{"compound": "MgMoN2", "space_group": "P63/mmc", "system": "Co on Mg's site", "method": "DFT-HSE06", "transition level above valence band (0/-1) [eV]": 1.04, "transition level below conduction band (0/-1) [eV]": 0.20}
{"compound": "chalcopyrite AgGaSe2", "system": "H_i center", "method": "r²SCAN+rVV10 with HSE06 band edges", "transition level above valence band (+1/-1) [eV]": 1.15, "transition level below conduction band (+1/-1) [eV]": 0.29}
{"compound": "tetragonal DyPS4", "space_group": "I41/acd, #142", "system": "Dy_i center", "method": "r²SCAN with HSE06 band edges", "remark": "4f levels left out", "transition level above valence band (+3/+1) [eV]": 1.81, "transition level below conduction band (+3/+1) [eV]": 1.40, "transition level above valence band (+1/0) [eV]": 2.98, "transition level below conduction band (+1/0) [eV]": 0.23}
{"compound": "hexagonal ordered W0.5Mo0.5Se2", "space_group": "P-6m2, #187", "system": "Se_Mo center", "method": "DFT-HSE06", "remark": "further charges may be stable", "transition level above valence band (0/-1) [eV]": 0.67, "transition level below conduction band (0/-1) [eV]": 0.75}
{"compound": "hexagonal Y3CuGeSe7", "space_group": "P63, #173", "system": "Mg_Cu center", "method": "DFT-HSE06", "transition level above valence band (+1/0) [eV]": 2.04, "transition level below conduction band (+1/0) [eV]": 0.02}
{"compound": "Bi14Mo5O36", "space_group": "C2", "system": "Mo on Bi's site, site 4c at 0.24 0.0 0.81", "method": "r²SCAN with HSE06 band edges", "remark": "further charges may be stable", "transition level above valence band (+3/+2) [eV]": 2.40, "transition level below conduction band (+3/+2) [eV]": 1.24, "transition level above valence band (+2/-1) [eV]": 2.82, "transition level below conduction band (+2/-1) [eV]": 0.82, "transition level above valence band (-1/-2) [eV]": 3.25, "transition level below conduction band (-1/-2) [eV]": 0.38}
{"compound": "tetragonal ZnSiSb2", "space_group": "I-42d, #122", "system": "H_i center", "method": "DFT-HSE06", "transition level above valence band (+1/-1) [eV]": 0.39, "transition level below conduction band (+1/-1) [eV]": 0.78}
{"compound": "baddeleyite-type HfO2", "system": "(F_O–Y_Hf) defect complex", "method": "PBE0", "remark": "at or just beyond a band edge in HSE06", "transition level above valence band (-1/-2) [eV]": 6.19, "transition level below conduction band (-1/-2) [eV]": 0.26}
{"compound": "Ag3Cu3P2S8", "space_group": "P1", "system": "interstitial Cu", "method": "r²SCAN with HSE06 band edges", "remark": "further charges may be stable", "transition level above valence band (+1/-1) [eV]": 1.72, "transition level below conduction band (+1/-1) [eV]": 0.61}
{"compound": "monoclinic Sr2Zn2As3", "space_group": "C2/m, #12", "system": "H_i center", "method": "DD-RSH-CAM", "transition level above valence band (+1/-1) [eV]": 0.29, "transition level below conduction band (+1/-1) [eV]": 0.39}
{"compound": "monoclinic InNbO4", "space_group": "C2/m, #12", "system": "Ni_Nb center", "method": "r²SCAN with HSE06 band edges", "remark": "further charges may be stable", "transition level above valence band (-2/-3) [eV]": 3.40, "transition level below conduction band (-2/-3) [eV]": 1.66}
{"compound": "orthorhombic Mg2InPN4", "space_group": "Pmn21, #31", "system": "N_In center", "method": "r²SCAN with HSE06 band edges", "transition level above valence band (+2/0) [eV]": 0.41, "transition level below conduction band (+2/0) [eV]": 2.80, "transition level above valence band (0/-1) [eV]": 2.18, "transition level below conduction band (0/-1) [eV]": 1.03, "transition level above valence band (-1/-2) [eV]": 3.06, "transition level below conduction band (-1/-2) [eV]": 0.16}